Compound  Space group  Functional  Result
tetragonal Rh2VSn  I4/mmm  rev-vdW-DF2  volume of the unit cell 120.9 Å³; number of formula units Z 2
monoclinic SiO2  C2  BLYP+D3(BJ)  volume of the unit cell 406.6 Å³; number of formula units Z 8; volume per atom 16.94 Å³